DFT results

## GdPdP (P63/mmc)
r²SCAN results
plasma frequency: 2.78 eV
vF,rms: 4.47 ×10⁵ m/s
bulk resistivity × electron mean free path: 32.6 ×10⁻¹⁶ Ω m²
minimum plasma energy ħω_p: 2.07 eV
ħω_p (max): 3.08 eV
resistivity × MFP along the best axis: 29.1 ×10⁻¹⁶ Ω m²

## CaNi2Si (R-3m, no. 166)
r²SCAN results
plasma frequency: 5.69 eV
vF,rms: 6.45 ×10⁵ m/s
bulk resistivity × electron mean free path: 10.2 ×10⁻¹⁶ Ω m²
minimum plasma energy ħω_p: 2.28 eV
ħω_p (max): 6.77 eV
resistivity × MFP along the best axis: 7.30 ×10⁻¹⁶ Ω m²

## Ni6ZnB2 (Immm, no. 71)
r²SCAN results
plasma frequency: 2.74 eV
vF,rms: 2.41 ×10⁵ m/s
bulk resistivity × electron mean free path: 17.3 ×10⁻¹⁶ Ω m²
minimum plasma energy ħω_p: 2.43 eV
ħω_p (max): 3.10 eV
resistivity × MFP along the best axis: 15.0 ×10⁻¹⁶ Ω m²

## LaRh5Ge2 (Immm)
r²SCAN results
plasma frequency: 3.76 eV
vF,rms: 3.96 ×10⁵ m/s
bulk resistivity × electron mean free path: 14.7 ×10⁻¹⁶ Ω m²
minimum plasma energy ħω_p: 3.48 eV
ħω_p (max): 4.18 eV
resistivity × MFP along the best axis: 12.7 ×10⁻¹⁶ Ω m²

## FrInPb (P4/nmm, no. 129)
r²SCAN results
plasma frequency: 3.04 eV
vF,rms: 6.88 ×10⁵ m/s
bulk resistivity × electron mean free path: 40.7 ×10⁻¹⁶ Ω m²
minimum plasma energy ħω_p: 0.85 eV
ħω_p (max): 3.67 eV
resistivity × MFP along the best axis: 28.3 ×10⁻¹⁶ Ω m²

## YPdAl3 (Pnma, no. 62)
r²SCAN results
plasma frequency: 3.75 eV
vF,rms: 5.32 ×10⁵ m/s
bulk resistivity × electron mean free path: 19.6 ×10⁻¹⁶ Ω m²
minimum plasma energy ħω_p: 2.16 eV
ħω_p (max): 5.30 eV
resistivity × MFP along the best axis: 10.0 ×10⁻¹⁶ Ω m²

## NbMo2 (I4/mmm, no. 139)
r²SCAN results
plasma frequency: 7.22 eV
vF,rms: 8.59 ×10⁵ m/s
bulk resistivity × electron mean free path: 8.58 ×10⁻¹⁶ Ω m²
minimum plasma energy ħω_p: 6.69 eV
ħω_p (max): 7.47 eV
resistivity × MFP along the best axis: 8.08 ×10⁻¹⁶ Ω m²

## Mn3Co5 (Cmmm, no. 65)
r²SCAN results
plasma frequency: 4.03 eV
vF,rms: 4.15 ×10⁵ m/s
bulk resistivity × electron mean free path: 15.3 ×10⁻¹⁶ Ω m²
minimum plasma energy ħω_p: 3.94 eV
ħω_p (max): 4.08 eV
resistivity × MFP along the best axis: 14.7 ×10⁻¹⁶ Ω m²

## Hf3Fe2Pd2As4 (Pm, no. 6)
r²SCAN results
plasma frequency: 1.31 eV
vF,rms: 2.82 ×10⁵ m/s
bulk resistivity × electron mean free path: 84.8 ×10⁻¹⁶ Ω m²
minimum plasma energy ħω_p: 0.84 eV
ħω_p (max): 1.57 eV
resistivity × MFP along the best axis: 59.7 ×10⁻¹⁶ Ω m²

## CuNi3Se8 (C2/m, no. 12)
r²SCAN results
plasma frequency: 3.23 eV
vF,rms: 4.17 ×10⁵ m/s
bulk resistivity × electron mean free path: 20.8 ×10⁻¹⁶ Ω m²
minimum plasma energy ħω_p: 3.12 eV
ħω_p (max): 3.39 eV
resistivity × MFP along the best axis: 19.5 ×10⁻¹⁶ Ω m²

## MgZr3N (Pmmm, no. 47)
r²SCAN results
plasma frequency: 3.24 eV
vF,rms: 3.99 ×10⁵ m/s
bulk resistivity × electron mean free path: 20.0 ×10⁻¹⁶ Ω m²
minimum plasma energy ħω_p: 2.43 eV
ħω_p (max): 4.08 eV
resistivity × MFP along the best axis: 13.3 ×10⁻¹⁶ Ω m²

## Ti6TaAl5 (Cmmm, no. 65)
r²SCAN results
plasma frequency: 2.07 eV
vF,rms: 1.85 ×10⁵ m/s
bulk resistivity × electron mean free path: 22.5 ×10⁻¹⁶ Ω m²
minimum plasma energy ħω_p: 1.95 eV
ħω_p (max): 2.13 eV
resistivity × MFP along the best axis: 21.1 ×10⁻¹⁶ Ω m²